Within DFT-PBEsol, MgPb3SnSe5 in R3m is found to have a mean atomic volume of 26.4 Å³/atom.
C9H11FN6O2 in P-1, triclinic was studied in r²SCAN+rVV10, where its mean atomic volume equals 9.1 Å³/atom.
Ca2HgNSb in P4/mmm, tetragonal was studied in SCAN, where its mean atomic volume equals 21.8 Å³/atom.
Within DFT-r2SCAN, AgCd3 intermetallic in Pm-3m, cubic is found to have a mean atomic volume of 19.9 Å³/atom.